Calculated properties

With r2SCAN meta-GGA, we obtain for MgCd4O5 (I-4) a density of 6.02 g/cm³, a decomposition energy ΔE$_{d}$ (compound minus competing phases) of 102 meV per atom and a cohesion energy of 3.52 eV per atom.
Calculations on Al3 O6 Sc1 (C2/m) with r2SCAN meta-GGA yield a density of 2.50 g/cm³, a decomposition energy ΔE$_{d}$ (compound minus competing phases) of 72 meV per atom and a cohesion energy of 6.56 eV per atom.